With DFT-r2SCAN, we obtain for the iron palladium arsenide FePd5As (space group P4/mmm) an E_above_hull of 0.0 meV/atom, an E_coh of 4.31 eV per atom, a density of states at the Fermi level of 0.26 per eV per atom, a bare linear specific-heat coefficient γ_b of 4.27 mJ/(mol K²) and a mass per unit volume of 10.27 g/cc.
With DFT-r2SCAN, we obtain for intermetallic Ba2Au7Sn (space group P-4m2) an E_above_hull of 41 meV/atom, an E_coh of 3.66 eV per atom, a density of states at the Fermi level of 0.39 per eV per atom, a bare linear specific-heat coefficient γ_b of 9.3 mJ/(mol K²), a mass per unit volume of 11.88 g/cc and a spin-orbit-corrected formation energy per atom of -0.526 eV per atom.
With PBEsol+DMFT, we obtain for Heusler MgNi2In a γ of 6.512 mJ/(mol K²).
Calculations on YPt2Sn (space group P63/mmc) with DFT-r2SCAN yield a C_V at 50 K of 46.0 J/(mol K), a C_V at 100 K of 78.4 J/(mol K), a C_V at 200 K of 93.6 J/(mol K), a C_V at 298 K of 96.8 J/(mol K), a C_V at 600 K of 99.2 J/(mol K) and a C_V at 1000 K of 99.6 J/(mol K).
With r2SCAN+rVV10, we obtain for the potassium indium bromide K2In3Br8 (space group C2/m) an E_above_hull of 61 meV/atom, an E_coh of 2.88 eV per atom, a density of states at the Fermi level of 0.18 per eV per atom, a bare linear specific-heat coefficient γ_b of 5.6 mJ/(mol K²) and a mass per unit volume of 4.19 g/cc.
Calculations on the yttrium indium aluminum nitride YInAl2N4 (space group I-4) with DFT-r2SCAN yield a minimum optical phonon frequency ω_min at the Γ point (imaginary modes negative) of 169.4 cm-1, a directionally averaged linear coefficient of thermal expansion (CTE) at 300 K of 3.036 10⁻⁶/K, a Grüneisen parameter at 300 K of 0.656, a C_P(T = 300 K) of 140.96 J/(mol K) and a third-law entropy at 298.15 K of 128.96 J/(mol K).
Calculations on glassy C (density 2.8 g/cm³) with r2SCAN+rVV10 (remark: a learned potential made the glass) yield a vibrational entropy at 300 K of 0.533 k_B per atom and a vibrational zero-point energy of 167 meV/atom.
With DFT-r2SCAN, we obtain for the copper magnesium rhodium fluoride CuMgRhF6 (space group P42nm) a C_V at 50 K of 34.2 J/(mol K), a C_V at 100 K of 90.9 J/(mol K), a C_V at 200 K of 162.0 J/(mol K), a C_V at 298 K of 190.8 J/(mol K), a C_V at 600 K of 215.1 J/(mol K) and a C_V at 1000 K of 221.4 J/(mol K).
Calculations on rock-salt CaTe (space group Fm-3m) with DFT (LDA) yield a directionally averaged linear coefficient of thermal expansion (CTE) at 300 K of 14.47 10⁻⁶/K, a Grüneisen parameter at 300 K of 1.454, a C_P(T = 300 K) of 48.98 J/(mol K) and a third-law entropy at 298.15 K of 78.80 J/(mol K). In the lab, it shows a standard entropy of 80.8 J/(mol K) (B1, 298.15 K).
Calculations on PrNi5 (space group P6/mmm) with DFT-r2SCAN yield an E_above_hull of 0.0 meV/atom, a density of states at the Fermi level of 0.72 per eV per atom, a bare linear specific-heat coefficient γ_b of 10.26 mJ/(mol K²), a mass per unit volume of 8.68 g/cc and a total magnetization excluding 4f moments of 1.85 μB per formula unit. When PrNi5 (P6/mmm) is measured, the Sommerfeld coefficient is 40.02 mJ/(mol K²) (hexagonal) and the density is 8.55 g/cm³ (CaCu5 type, X-ray density from lattice constants).
Calculations on UOs2Zn20 (space group Fd-3m) with DFT-r2SCAN yield an E_above_hull of 0.0 meV/atom, an E_coh of 2.34 eV per atom, a density of states at the Fermi level of 0.29 per eV per atom, a bare linear specific-heat coefficient γ_b of 15.9 mJ/(mol K²), a mass per unit volume of 9.07 g/cc and a spin-orbit-corrected formation energy per atom of -0.114 eV per atom.
With DFT-r2SCAN, we obtain for LaPdHg (space group P-62m) an E_above_hull of 0.0 meV/atom, an E_coh of 3.62 eV per atom, a density of states at the Fermi level of 0.70 per eV per atom, a bare linear specific-heat coefficient γ_b of 4.92 mJ/(mol K²), a mass per unit volume of 10.38 g/cc and a spin-orbit-corrected formation energy per atom of -0.819 eV per atom.
With DFT-r2SCAN, we obtain for SmRuGe (space group Pnma) an E_above_hull of 57 meV/atom, a density of states at the Fermi level of 0.66 per eV per atom, a bare linear specific-heat coefficient γ_b of 4.68 mJ/(mol K²) and a mass per unit volume of 9.32 g/cc.
With a learned potential, harmonic, at constant volume, on a structure that the potential relaxed and DFT didn't, we obtain for Ba2Au17 (space group R-3m) (element: Ba) a lattice specific heat C_v at 298 K (harmonic phonons, ML potential) of 466 J/(mol K).
Calculations on intermetallic Sc2CrAl3 (space group P63/mmc) with DFT-r2SCAN yield an E_above_hull of 0.0 meV/atom, an E_coh of 4.18 eV per atom, a density of states at the Fermi level of 0.31 per eV per atom, a bare linear specific-heat coefficient γ_b of 4.38 mJ/(mol K²) and a mass per unit volume of 3.44 g/cc.
Calculations on the copper gold antimonide CuAuSb4 (space group P21/c) with DFT-r2SCAN yield an E_above_hull of 45 meV/atom, an E_coh of 2.90 eV per atom, a density of states at the Fermi level of 0.39 per eV per atom, a bare linear specific-heat coefficient γ_b of 5.52 mJ/(mol K²), a mass per unit volume of 8.68 g/cc and a spin-orbit-corrected formation energy per atom of 0.009 eV per atom.
Calculations on intermetallic IrPd2Ga8 (space group C2/m) with DFT-r2SCAN yield an E_above_hull of 63 meV/atom, an E_coh of 3.80 eV per atom, a density of states at the Fermi level of 0.31 per eV per atom, a bare linear specific-heat coefficient γ_b of 8.1 mJ/(mol K²), a mass per unit volume of 8.86 g/cc and a spin-orbit-corrected formation energy per atom of -0.335 eV per atom.
With DFT-r2SCAN, we obtain for Ta7Co6 (space group R-3m) a C_V at 50 K of 90 J/(mol K), a C_V at 100 K of 207 J/(mol K), a C_V at 200 K of 285 J/(mol K), a C_V at 298 K of 306 J/(mol K), a C_V at 600 K of 320 J/(mol K) and a C_V at 1000 K of 322 J/(mol K).
Calculations on intermetallic Mg2CoPt9 (space group P4/mmm) with DFT-r2SCAN yield an E_above_hull of 0.0 meV/atom, an E_coh of 5.40 eV per atom, a density of states at the Fermi level of 0.76 per eV per atom, a bare linear specific-heat coefficient γ_b of 21.5 mJ/(mol K²), a mass per unit volume of 17.29 g/cc and a spin-orbit-corrected formation energy per atom of -0.437 eV per atom.
Calculations on the tantalum molybdenum nitride Ta3MoN2 (space group P3m1) with PBEsol+DMFT yield a γ of 7.620 mJ/(mol K²).
Calculations on Cr6Co3NiSi2C2 (space group Ima2) with r2SCAN+DMFT at 600 K with a fixed double counting yield a magnetic-ion PDOS normalized to the total DOS at the poorer DMFT gap edge (0 when the gap is absent or determined by a wide band) of 0.00 % and an electronic heat capacity coefficient by DMFT of 74 mJ/(mol K²).
With DFT-r2SCAN, we obtain for intermetallic ZnAl4 (space group I4/m) an E_above_hull of 31 meV/atom, an E_coh of 3.14 eV per atom, a density of states at the Fermi level of 0.35 per eV per atom, a bare linear specific-heat coefficient γ_b of 4.05 mJ/(mol K²) and a mass per unit volume of 3.65 g/cc.
Calculations on Ta4VW (space group Pmmm) (1 + 1 superlattice) with PBEsol+DMFT yield a γ of 21.102 mJ/(mol K²).
With PBEsol+DMFT, we obtain for IrCo5Al6 (space group Cmmm) a γ of 16.76 mJ/(mol K²).
Calculations on Sr2CdC3N6 (space group C2/m) with PET-OMAD-S (machine-learned potential) yield a directionally averaged linear coefficient of thermal expansion (CTE) at 300 K of 9.633 10⁻⁶/K, a Grüneisen parameter at 300 K of 0.947, a C_P(T = 300 K) of 213.6 J/(mol K) and a third-law entropy at 298.15 K of 264.6 J/(mol K).
Calculations on Ta3SBr7 (space group Cm) with r2SCAN+rVV10 yield a vibrational entropy S_vib at T = 50 K of 48 J/(mol K), a vibrational entropy S_vib at T = 100 K of 143 J/(mol K), a vibrational entropy S_vib at T = 200 K of 292 J/(mol K), a vibrational entropy S_vib at T = 298 K of 392 J/(mol K), a vibrational entropy S_vib at T = 600 K of 578 J/(mol K) and a vibrational entropy S_vib at T = 1000 K of 716 J/(mol K).
With DFT-r2SCAN, we obtain for intermetallic La15Y4Mg (space group P4/mmm) an E_coh of 3.88 eV per atom, a density of states at the Fermi level of 0.82 per eV per atom, a bare linear specific-heat coefficient γ_b of 38.6 mJ/(mol K²) and a mass per unit volume of 5.51 g/cc.
Calculations on intermetallic CoNi3Cu2 (space group P3m1) (+1.2% uniaxial strain along [11-20]) with PBEsol+DMFT yield a γ of 57.126 mJ/(mol K²).
Calculations on CaPtAl6 (space group P4/mmm) with DFT-r2SCAN yield an E_above_hull of 25 meV/atom, an E_coh of 4.19 eV per atom, a density of states at the Fermi level of 0.31 per eV per atom, a bare linear specific-heat coefficient γ_b of 5.84 mJ/(mol K²), a mass per unit volume of 4.26 g/cc and a spin-orbit-corrected formation energy per atom of -0.525 eV per atom.
With PBEsol+DMFT, we obtain for Ni3GeSe2 (space group P63/mmc) a γ of 16.014 mJ/(mol K²).
Calculations on intermetallic RhCu2Au (space group I4/mmm) with DFT-r2SCAN yield an E_above_hull of 74 meV/atom, an E_coh of 4.12 eV per atom, a density of states at the Fermi level of 0.74 per eV per atom, a bare linear specific-heat coefficient γ_b of 7.00 mJ/(mol K²), a mass per unit volume of 13.05 g/cc and a spin-orbit-corrected formation energy per atom of 0.024 eV per atom.
Calculations on intermetallic Ti3In2 (space group R-3m) with PBEsol+DMFT yield a γ of 24.965 mJ/(mol K²).